Calculated properties

r2SCAN+rVV10 predicts that CaMg$_2$I$_3$Br$_3$ (No. 157) has a formation energy of -1.64 eV per atom.

r2SCAN+rVV10 predicts that Cu2UO4 (C2/m) has a density of 8.36 g/cm³ and a cohesive energy of 5.70 eV/atom.